Formula & Space group & Theory & Result \\
\hline
Cd5I8Br2 & I-4 & PBE & theoretical band gap 2.87 eV \\
calcium gallium oxide (Ca₄Ga₆O₁₃) & No. 217 & r2SCAN & net magnetic moment 0.00 μB/atom \\